DFT results

| compound | symmetry | system | theory | result |
|---|---|---|---|---|
| Sb5Se | Imm2, no. 44 | - | r²SCAN+rVV10 | interband ε2 (3 eV) 7.6; interband ε2 (5 eV) 3.1 |
| Sr5Ca6 | Immm | - | r²SCAN | net moment 0.01 μB/atom |
| Li2MgMnSc2O6 | Fddd | neutral O vacancy, O-rich | r²SCAN+U | defect formation energy 6.98 eV |
| Chevrel phase LuMo6S8 | - | - | r²SCAN | bulk modulus 98 GPa |
| GaAl4PAs4 | R3m | on the lattice of InAl4PAs4 | DFT-LDA | hole mass (harmonic mean over directions) 0.195 m_e |
| La8Rh5Pd | I-4 | - | r²SCAN | plasma frequency 2.43 eV; rms Fermi velocity 3.25 ×10⁵ m/s; resistivity times mean free path 28.6 ×10⁻¹⁶ Ω m²; lowest plasma frequency 2.38 eV; highest plasma frequency 2.46 eV; resistivity times mean free path along best axis 28.3 ×10⁻¹⁶ Ω m² |
| AgRu3O12 | R3c | - | r²SCAN | nearest neighbours (Ru–O) 1.69 Å; nearest neighbours (Ag–O) 2.28 Å |
| Ca2SSe | P4/mmm, no. 123 | - | r²SCAN | volume 24.6 Å³/atom |